Computed values

Crystal, Symmetry, Theory, Result
PtNi4Co2Mn, Fmm2, MACE-MPA-0 (machine-learned potential), conventional cell volume (32 atoms) 382.8 Å³
Nb2MoRu, Fm-3m, HSE, conventional cell volume 255.2 Å³; number of formula units Z 4
Cd2ZnV, P4/mmm, GGA-PBEsol, conventional cell volume (4 atoms) 66.27 Å³
HgPb2S3, Cmcm, r²SCAN, conventional cell volume 603.5 Å³; number of atoms in the cell 24; volume per atom 25.15 Å³
Fe2OCl4, C2/m, r2SCAN+rVV10, conventional cell volume 358.1 Å³; number of formula units Z 2
C13H13N4O7P, P-1, r2SCAN+rVV10, conventional cell volume 728.1 Å³; number of formula units Z 2; volume per atom 9.580 Å³
In4Si, P-3m1, r²SCAN, conventional cell volume 2071 Å³; number of formula units Z 16
Bi2S2Se, Immm, WC, conventional cell volume 294.9 Å³; number of formula units Z 2
RuTh, Cmcm, r2SCAN+rVV10, conventional cell volume (Z = 4) 175.9 Å³; volume per atom 21.99 Å³
Mg3HgTe4, P-43m, WC, conventional cell volume 269.3 Å³; number of formula units Z 1
C6H6ClCuNO3, P-1, r2SCAN+rVV10, conventional cell volume 722.9 Å³; number of atoms in the cell 72
Sc2OSe2, C2/m, r²SCAN, conventional cell volume 405.4 Å³; number of formula units Z 4; volume per atom 20.27 Å³
NbW3Se7S, Pm, r2SCAN+D3(BJ), conventional cell volume (Z = 1) 248.7 Å³
In2CuSc, Cmcm, r2SCAN+rVV10, conventional cell volume (16 atoms) 311.0 Å³
MoWMg2O8, C2, GGA-PBE, conventional cell volume 317.9 Å³; number of formula units Z 2
MoWSe6, Amm2, DFT-LDA, conventional cell volume 378.9 Å³; number of formula units Z 2; volume per atom 23.68 Å³
IrNaTe2, R3m, r²SCAN, conventional cell volume (hexagonal axes) 310.4 Å³; number of atoms in the cell 12; volume per atom 25.86 Å³
W2MoO9, Cmmm, MACE-MPA-0 (machine-learned potential), conventional cell volume (24 atoms) 375.3 Å³; volume per atom 15.64 Å³
anti-Th3P4-type Y4Sb3, -, GGA-PBE, conventional cell volume 780.4 Å³; number of atoms in the cell 28
BaBeC2O6, I-42d, HSE, conventional cell volume 502.0 Å³; number of atoms in the cell 40
Zn4Cu4Ca, I4/m, PET-MAD-S 1.6 (machine-learned potential), conventional cell volume 290.3 Å³; number of formula units Z 2
HfCa2Se4, I4/mmm, r²SCAN, conventional cell volume (Z = 2) 390.6 Å³
LaSc3Te6, P21/m, HSE, conventional cell volume (20 atoms) 602.4 Å³
NbNdO4, Cmc21, r2SCAN+rVV10, conventional cell volume 316.1 Å³; number of atoms in the cell 24